We ran r²SCAN+rVV10 on HfZr₂S₆ [No. 12] and found that its calculated monolayer band gap is 1.53 eV, its calculated monolayer direct band gap is 1.64 eV and its calculated E_g (monolayer, with SOC) is 1.47 eV.

We ran r²SCAN+rVV10 on GeB2O3F2 [P31m] and found that its calculated monolayer band gap is 5.24 eV.